Crystal  Space group  Theory  Plasma frequency ω<sub>p</sub> [eV]  RMS Fermi velocity [×10⁵ m/s]  ρ<sub>0</sub> × λ [×10⁻¹⁶ Ω m²]  Minimum unscreened plasma frequency [eV]  max. plasma freq. [eV]  Figure of merit ρλ along the optimal transport axis [×10⁻¹⁶ Ω m²]
Fe<sub>4</sub>IrNi<sub>15</sub>  P4/mmm  r2SCAN  5.23  3.91  10.2  4.85  5.41  9.06
AuRu<sub>2</sub>Y<sub>3</sub>  P4/mmm  r2SCAN  4.73  6.07  14.0  3.86  6.11  8.45
GeIn<sub>2</sub>Pt<sub>2</sub>RhY<sub>3</sub>  Amm2  r2SCAN  3.57  4.17  17.8  2.67  4.61  11.0
TaV2Ir  P42/mmc  r2SCAN  3.68  3.93  14.9  3.66  3.71  14.5
AlFe<sub>2</sub>MgRh<sub>4</sub>  P4/mmm  r2SCAN  4.02  9.11  29.8  4.00  4.02  29.5
PtPSe4  C2/m, #12  r²SCAN+rVV10  2.46  3.45  29.6  1.54  3.29  18.0
Ni<sub>5</sub>SbZn  P4/mmm  r2SCAN  3.16  2.66  18.1  3.12  3.18  16.3
Y3Fe  Cmcm  r2SCAN  1.49  1.84  43.9  1.13  1.71  33.7